Within EAM (force field), Ta<sub>2</sub>NiAl<sub>3</sub> (space group P6<sub>3</sub>/mmc) (remark: doubtful: it relaxed to a cell whose proportions differ from the given one's by over 8%) is found to have a unit cell volume of 191.4 Å³, a number of atoms in the cell of 12 and a volume per atom of 15.95 Å³.